First-principles data

[r2SCAN meta-GGA] ZrTiSi₄ [C2/m]: DOS near EF (about ±0.2 eV) = 0.555 states/eV per atom, direction-averaged Drude plasma frequency = 5.494 eV, direction-averaged ρλ = 11.18 10⁻¹⁶ Ω m²